First-principles data

1. Ba9Te2Se (space group C2/m, monoclinic): DFT-r2SCAN conventional cell volume (Z = 2) 1382 Å³, volume per atom 57.57 Å³
2. ordered Si0.5Ge0.25Sn0.25 (space group P3m1, trigonal): PET-OMat-S (machine-learned potential) cell volume V (4 atoms) 99.65 Å³
3. 2H-ScCuO2: mBEEF unit cell volume 104.4 Å³, number of atoms in the cell 8
4. Sn3Si3C4Ge2 (space group P3m1, trigonal): rev-vdW-DF2 conventional cell volume 204.7 Å³, number of formula units Z 1
5. nordenskiöldine (CaB2SnO6): SevenNet-l3i5 (machine-learned potential) cell volume V (hexagonal axes) 342.8 Å³, number of formula units Z 3, volume per atom 11.43 Å³
6. InGa3PAs3 (space group Pm): PBE+D3 conventional cell volume 192.9 Å³, number of formula units Z 1, volume per atom 24.12 Å³
7. Ca4OS3 (space group Pmn21, orthorhombic): PET-MAD-S 1.6 (machine-learned potential) cell volume V 403.9 Å³, number of formula units Z 2
8. K2LiScI5Br (space group Cm, monoclinic): DFT-r2SCAN cell volume 736.8 Å³, number of atoms in the cell 20
9. Mo2ZrSe5Te (space group P3m1): r²SCAN+rVV10 cell volume V (9 atoms) 204.9 Å³
10. C5H4O4 (space group Cmcm): r²SCAN+rVV10 volume of the conventional unit cell (52 atoms) 509.1 Å³, volume per atom 9.790 Å³
11. MgBePH (space group P3m1): DFT-HSE06 cell volume 47.86 Å³, number of formula units Z 1
12. YGa2 (space group P6/mmm): r²SCAN+rVV10 volume of the unit cell 61.74 Å³, number of atoms in the cell 3